Computed values

| Formula | Space group | Functional | Remark | Result |
|---|---|---|---|---|
| PdRuMn2 | No. 225 | DFT-r2SCAN | - | magnetic moment per formula unit 0.00 μB |
| delafossite GaCuO2 | - | DFT-r2SCAN | - | total magnetic moment per formula unit 0.00 μB |
| YScO4 | No. 8 | DFT-r2SCAN | - | total spin moment per formula unit 0.00 μB |
| Rh7Cr3 | No. 12 | DFT-PBEsol | not the ground state | total magnetic moment 3.73 μB/formula unit |
| Cu5Sb4Te5 | R3m | DFT-r2SCAN | - | net moment per formula unit 0.00 μB |
| Ni2ThLa | No. 59 | r2SCAN+rVV10 | - | total magnetic moment 0.00 μB per formula unit |
| MnPt2Se3 | No. 164 | DFT-PBE | another spin order may be lower | total magnetic moment 4.46 μB per formula unit |
| NiPdFePt | No. 10 | DFT-PBEsol | another spin order may be lower | net magnetic moment 4.33 μB/formula unit |
| Ti2Ag3F14 | No. 2 | r2SCAN+U | - | net moment per formula unit 0.00 μB |
| Co3FeNb2 | No. 194 | DFT-r2SCAN | - | total magnetic moment per formula unit 0.00 μB |
| Co3Ir3MoNb | No. 38 | DFT-PBEsol | another spin order may be lower | total magnetic moment per formula unit 0.58 μB |
| CaMgSn2O6 | R-3 | DFT-r2SCAN | - | magnetic moment 0.00 μB/formula unit |